## CoNi4Pd [Cmmm, #65]
PBEsol results
cell volume V: 134.1 Å³
number of atoms in the cell: 12

## Ba2SiTe4 [P21/m]
r2SCAN+rVV10 results
conventional cell volume (Z = 2): 519.1 Å³

## CaAg2ZnF8 [C2/m]
PBEsol results
unit-cell volume: 342.8 Å³
number of atoms in the cell: 24
volume per atom: 14.28 Å³

## Ba2BiO6Ta [R-3, #148]
PBE results
unit-cell volume (hexagonal axes): 483.9 Å³
number of formula units Z: 3
volume per atom: 16.13 Å³